Q: What does r²SCAN give for DyYV2O8 (space group I-4m2, no. 119) (remark: another spin order may be lower)?
A: The magnetic moment is 5.00 μB/formula unit.

Task: estimate the HSE06+D3 result for TiGeO$_3$ (space group No. 148).
Answer: total spin moment 0.00 μB per formula unit

Task: estimate the r²SCAN result for NiOsCu$_2$Al$_6$ (space group No. 156).
Answer: total spin moment 0.00 μB/formula unit

Task: estimate the r²SCAN result for SrHfS$_3$ (space group No. 148).
Answer: total magnetic moment per formula unit 0.00 μB

Q: What does WC give for Ca$_2$TiMnO$_6$ (space group No. 123) (remark: not the ground state)?
A: The net moment is 3.0 μB per formula unit.

Q: What does PBE+U give for monoclinic La$_2$CoMnO$_6$?
A: The net moment is 6.0 μB/formula unit.

Q: What does r²SCAN give for Mn$_4$Co$_4$BiSb$_3$ (space group No. 215) (remark: doubtful; another spin order may be lower)?
A: The total magnetic moment is 12.44 μB/formula unit.

Q: What does LAK give for CaMnPb (space group No. 129) (remark: not the ground state)?
A: The magnetic moment is 4.49 μB/formula unit.

Task: estimate the rev-vdW-DF2 result for 3R-NbSe2 (space group R3m).
Answer: magnetic moment 0.00 μB per formula unit

Task: estimate the DFT-LDA result for FeCoSi$_2$ (space group No. 12) (remark: another spin order may be lower).
Answer: total spin moment 0.80 μB per formula unit

Task: estimate the r²SCAN result for LiMn$_4$GaAs$_4$ (space group No. 121).
Answer: total magnetic moment 0.00 μB/formula unit

Q: What does r²SCAN give for Ca$_6$MoO$_8$ (space group No. 225)?
A: The net moment is 0.00 μB per formula unit.

Q: What does r²SCAN+rVV10 give for RhAsTe (space group No. 198)?
A: The net magnetic moment is 0.00 μB per formula unit.

Q: What does r²SCAN+rVV10 give for FeSb3O7 (space group P21)?
A: The total spin moment is 0.00 μB per formula unit.

Q: What does HSEsol give for Cs$_{12}$Ag$_6$Bi$_5$ICl$_{36}$ (space group No. 12)?
A: The total magnetic moment per formula unit is 0.00 μB.

Q: What does GGA-PBE give for CsTaBr6 (space group R-3)?
A: The magnetic moment is 0.00 μB per formula unit.

Task: estimate the r²SCAN result for Hg$_2$CdSe$_2$S (space group No. 36).
Answer: total spin moment 0.00 μB per formula unit

Q: What does r²SCAN+U give for Co$_4$B$_6$O$_{13}$ (space group No. 217)?
A: The magnetic moment is 0.00 μB per formula unit.

Q: What does mTASK give for SrFe2O6 (space group P-31m) (remark: not the ground state)?
A: The net moment is 6.00 μB per formula unit.

Q: What does GGA-PBEsol give for CoNi$_3$Pd$_2$ (space group No. 10) (remark: another spin order may be lower)?
A: The net magnetic moment is 4.46 μB/formula unit.

Q: What does r²SCAN give for VWNi$_2$ (space group No. 119)?
A: The total magnetic moment is 2.81 μB/formula unit.

Task: estimate the GGA-PBE result for K$_4$LiIO$_6$ (space group No. 12).
Answer: magnetic moment 0.00 μB per formula unit

Task: estimate the r²SCAN+U result for Sr$_{16}$RhV$_7$O$_{32}$ (space group No. 123).
Answer: total spin moment per formula unit 0.00 μB

Task: estimate the r²SCAN result for Ba$_2$LaF$_8$ (space group No. 139).
Answer: magnetic moment 1.00 μB per formula unit